Calculated properties

Calculations on Nb3Te [Pm-3n] with r²SCAN+rVV10 yield a magnetic moment of 0.00 μB/formula unit.
With hybrid DFT (HSE06), we obtain for cubic CoNi₃S₄ [P4̄3m] (remark: doubtful) a net moment per formula unit of 1.10 μB.
Calculations on antiferroelectric KCN with r²SCAN+rVV10 yield a net moment of 0.00 μB/formula unit.
Calculations on Fe2CoPtNi2 [P4mm] with DFT-LDA (remark: another spin order may be lower) yield a total spin moment per formula unit of 8.16 μB.
Calculations on triclinic La₂NiIrO₆ [P1̄] with r²SCAN+U yield a magnetic moment per formula unit of 0.00 μB.
Calculations on tetragonal Pb₃AuS₄ [I4/mmm] with r²SCAN+rVV10 yield a magnetic moment of 0.00 μB/formula unit.
Calculations on cubic Pt₃Ga₇ [Im3̄m] with DFT (r2SCAN) yield a magnetic moment of 0.00 μB per formula unit.
With r²SCAN+U, we obtain for monoclinic Ni₂WO₄(O₂) [Pc] a net moment of 0.00 μB/formula unit.
With DFT (r2SCAN), we obtain for rhombohedral Li₃Ca₃Pr₃Mg₁₇Zn₃ [R3m] (remark: 4f moments left out; the magnetic order is undecided) a net magnetisation per formula unit of 0.38 μB.
With DFT (r2SCAN), we obtain for orthorhombic Fe₂Zn [Cmcm] a magnetic moment per formula unit of 4.90 μB.
With N12, we obtain for rhombohedral CoNi₃Ag₄ [R3m] (remark: another spin order may be lower) a magnetic moment of 2.24 μB/formula unit.
With DFT (r2SCAN), we obtain for trigonal Li₃Zr₄As₅ [P3̄m1] a net magnetisation per formula unit of 0.00 μB.